GGA-PBEsol predicts that Ta5Ag3 intermetallic [C2/m] has a volume of the unit cell (16 atoms) of 276.9 Å³.
r²SCAN predicts that silver tetrafluoroaurate [I4/mcm] has a cell volume V (24 atoms) of 350.3 Å³.
GGA-PBEsol gives beryllium silver tin telluride (BeAg2SnTe4) [I-42m] a volume of the unit cell (16 atoms) of 469.9 Å³ and a volume per atom of 29.37 Å³.
r2SCAN+rVV10 gives thallium iron telluride (TlFeTe2) [P21/c] a cell volume V (Z = 8) of 1008 Å³.
GGA-PBEsol gives ZnRb2GeSe4 [P4/nbm] a cell volume V of 436.6 Å³ and a number of formula units Z of 2.
HSEsol predicts that barium metatantalate [P-31m] has a cell volume of 137.5 Å³ and a number of atoms in the cell of 9.
GGA-PBEsol predicts that cadmium zinc telluride (CdZn3Te4) [P3m1] has a volume of the unit cell of 235.2 Å³ and a number of formula units Z of 1.
GFN1-xTB (tight binding) gives LiPt7 intermetallic [Fm-3m] a volume of the unit cell of 500.2 Å³ and a number of atoms in the cell of 32.
r2SCAN+rVV10 predicts that barium copper sulfur fluoride [P4/nmm] has a unit cell volume (Z = 2) of 149.3 Å³.
GGA-PBE predicts that TaAg2SbO6 [R-3] has a volume of the unit cell (hexagonal axes, 30 atoms) of 370.1 Å³.
r²SCAN gives KSb3O4Cl2 [Amm2] a unit cell volume of 368.6 Å³ and a number of atoms in the cell of 20.
LDA gives rock-salt PbSe [Fm-3m] a conventional cell volume (8 atoms) of 216.3 Å³.
GGA-PBE predicts that SnGeSc4Te8 [C222] has a conventional cell volume of 846.9 Å³, a number of formula units Z of 2 and a volume per atom of 30.25 Å³.
PET-OMat-S (machine-learned potential) predicts that Pb5SeTe4 [I4/mmm] has a cell volume V of 688.5 Å³ and a number of atoms in the cell of 20.
rVV10 gives C18H16Se2 [P21/c] a conventional cell volume of 737.0 Å³, a number of formula units Z of 2 and a volume per atom of 10.24 Å³.
r²SCAN gives rhodium silicide [P21/c] a cell volume of 105.8 Å³ and a number of formula units Z of 4.
GGA-PBEsol gives YBS3 [C2/m] a unit cell volume (20 atoms) of 350.6 Å³.
r²SCAN predicts that copper zinc iron sulfide (CuZnFe2S4) [I-42m] has a conventional cell volume (Z = 2) of 298.2 Å³.
r2SCAN+U+rVV10 gives cesium sodium chromium chloride (Cs2NaCrCl6) [Fm-3m] a unit cell volume (40 atoms) of 1065 Å³.
HSE06 gives Ni5SiAs [P4/mmm] a unit cell volume (7 atoms) of 80.37 Å³.
GGA-PBEsol gives iron monoboride [Cmcm] a unit cell volume (8 atoms) of 61.76 Å³.
PBE+U gives CrB2O4F [P32] a unit-cell volume (Z = 3) of 219.4 Å³.
HSE06 predicts that orthorhombic perovskite lanthanum indate has a cell volume V of 279.8 Å³ and a number of atoms in the cell of 20.
r²SCAN predicts that CuAgB2C8N8 [F-43m] has a cell volume (Z = 4) of 1375 Å³.